Computed values

Formula; Symmetry; System; Theory; Frequency of the lowest Γ-point optical mode (negative values denote imaginary frequencies) [cm-1]; Direction-averaged lattice contribution to the thermal conductivity at room temperature [W/(m·K)]; Phonon thermal conductivity perpendicular to the c-axis at room temperature [W/(m·K)]; c-axis lattice thermal conductivity at room temperature [W/(m·K)]; Mean phonon thermal conductivity κ_ph at room temperature, excluding phonon-isotope scattering [W/(m·K)]
Zn2BeS2Se; No. 156; +1.5% biaxial strain parallel to (0001); PBEsol; 57.22; 9.213; 9.896; 7.846; 9.557